Computed values

When La₃Rh₂Ge₄ in C2/m is calculated with DFT-r2SCAN, the reflectivity at 450 nm is 46 %, the reflectivity at 550 nm is 45 %, the reflectivity at 633 nm is 44 % and the reflectivity at 650 nm is 45 %.
When MnVO3 in Cmcm is calculated with DFT-HSE06, the theoretical band gap is 3.34 eV.
When VSe₅ in P1̄ is calculated with r2SCAN+rVV10, the theoretical density is 4.97 g/cm3, the energy relative to the most stable decomposition products is 41 meV/atom and the cohesive energy is 3.47 eV per atom.
When Cd₃Hg₂Se₅ in R3m is calculated with vdW-DF3-opt2 (remark: without LO-TO splitting), the maximum zone-center phonon frequency (no LO-TO splitting) is 184 cm-1.
When holes in Na2BO2(OH) in Pnma is calculated with r2SCAN + spin-orbit coupling, the (PF/τ)_max (300 K) is 16 ×10¹⁰ W/(m K² s), the (PF/τ)_max (600 K) is 25 ×10¹⁰ W/(m K² s) and the (PF/τ)_max (900 K) is 25 ×10¹⁰ W/(m K² s).
When AuCuAl₂Se₄ in I4̄ (+1.12% [100]/[001] shear strain) is calculated with DFT-PBEsol, the lowest zone-centre optic mode frequency (negative when imaginary) is 19.99 cm-1.
When SrMgCuZn₂ in Imm2 is calculated with DFT-r2SCAN, the reflectivity at 450 nm is 61 %, the reflectivity at 550 nm is 73 %, the reflectivity at 633 nm is 83 % and the reflectivity at 650 nm is 84 %.
We ran r2SCAN+rVV10 on Zr₅Al₃C(0001) on top of GaAs(111)B, lattice match 2 and found that its smallest cross-interface atomic separation is 1.90 Å and its potential step due to the interface dipole is -2.21 eV.
When Ti5Ge2Sb2 in Cmce is calculated with DFT-r2SCAN, the Sb 5s PDOS per atom integrated over occupied states is 1.6, the occupied Sb 5s band center relative to the Fermi level is -10.20 eV, the Sb 5p PDOS per atom integrated over occupied states is 3.7 and the occupied Sb 5p band center relative to the Fermi level is -3.54 eV.
We ran r2SCAN+rVV10 on Na₃La₂CeTe₆ in C2/m and found that its me* (12° from [100]) is 12 mₑ, its electron effective mass me* along the b direction is 16 mₑ and its conduction-band effective mass at 12° from the normal to the (001) plane is 17 mₑ.
When PbCu₃TeO₇ in Pnma is calculated with DFT-HSE06, the maximum absolute site-projected moment within Cu spheres is 0.74 μB and the maximum absolute site-projected moment within O spheres is 0.13 μB.
We ran r2SCAN+rVV10 on amorphous Te₀.₅₁Se₀.₂₈Ge₀.₂₁ (remark: a learned potential made the glass) and found that its harmonic phonon specific heat at 100 K is 0.185 J g⁻¹ K⁻¹, its harmonic phonon specific heat at 150 K is 0.211 J g⁻¹ K⁻¹, its harmonic phonon specific heat at 200 K is 0.224 J g⁻¹ K⁻¹, its harmonic phonon specific heat at 250 K is 0.230 J g⁻¹ K⁻¹, its harmonic phonon specific heat at 300 K is 0.234 J g⁻¹ K⁻¹ and its harmonic phonon specific heat at 400 K is 0.238 J g⁻¹ K⁻¹.